First-principles data

At the PBEsol+DMFT level, FeCo5Ge3 (P63/mcm) shows a largest lasting magnetic moment of any d shell in the paramagnetic regime of 2.383 μB and a max. d-shell μ_inst of 2.618 μB.
At the r²SCAN+rVV10 and r²SCAN level, zinc tungstate (C2/c) shows a frequency of the most intense IR-active phonon of 603 cm^-1, an IIR of the strongest band of 1494 km/mol, a ΣI_IR of 4825 km/mol and a wavenumber of the highest-lying longitudinal polar phonon of 933 cm^-1.
At the r2SCAN level, Ba6PdAu2 (Pnnm) shows a product of resistivity and electron mean free path along the least favourable axis of 71.1 ×10⁻¹⁶ Ω m².
According to r2SCAN, RbNiPu2S4 (Cmcm) has a cell volume per atom of 24.1 Å3/atom.
At the HSE06 level, lanthanum monoxide (I-43m) shows a theoretical E_gap of 0.00 eV. When LaO (NaCl type, Fm-3m) is measured, the band gap is 0 eV (metallic, no gap).
According to r²SCAN+rVV10, Na3Pb2PaSe6 (C2/m) has an E_form of -1.25 eV/atom.
According to r2SCAN, ZrTi2Nb (Fm-3m) has a bulk modulus B of 108 GPa.
According to r2SCAN, VCo2Ir (P4/mmm) has a DOS at EF with SOC of 0.65 per eV per atom and an E_coh (SOC) of 5.29 eV/atom.
According to r²SCAN+rVV10, TlTaSe3 (Pnma) has a G of 17.1 GPa, an elastic modulus of 44.4 GPa, a Poisson ratio of 0.29, a ρ_calc of 8.05 g/cm³, a bulk modulus B of 34.4 GPa and a universal anisotropy factor AU of 1.7.
According to r²SCAN+rVV10, C27H26O5S (P1) has an E_above_hull of 208 meV/atom, a cohesive energy of 5.00 eV/atom and a ρ_calc of 1.42 g/cm³.
According to r2SCAN, MnV2Se2S2 (C2/m) (at 300 K) has a phonon frequency below which 50% of the heat is carried of 65 cm^-1 and a phonon frequency below which 90% of the heat is carried of 159 cm^-1.
At the r²SCAN+rVV10 level, Tl3At2Br (Immm) shows an E_above_hull of 32 meV/atom, a ρ_calc of 7.47 g/cm³ and a ΔEf with SOC of -0.556 eV/atom.